First-principles data

According to r²SCAN, LiCa3Ga3 (space group C2/m) has a majority-minus-minority spin polarisation of the current of 0.00 %, a smallest unscreened plasma frequency for any polarisation direction of 1.90 eV, an intraband plasma frequency maximised over crystal directions of 3.16 eV, a resistivity–mean free path product of 24.2 10⁻¹⁶ Ω m², a ρλ along the best axis of 19.3 10⁻¹⁶ Ω m² and a ρ0λ along the worst transport axis of 48.7 10⁻¹⁶ Ω m².